Simulation summary

Calculations on CdZnSn2Sb4 (I-4) with r2SCAN+rVV10 (remark: without LO-TO splitting) yield a highest phonon wavenumber at q = 0 (without LO–TO splitting) of 193 cm-1.
Calculations on MgTa2O6 (Pmn21, no. 31) with r²SCAN (remark: without LO-TO splitting) yield a highest phonon wavenumber at q = 0 (without LO–TO splitting) of 930 cm-1.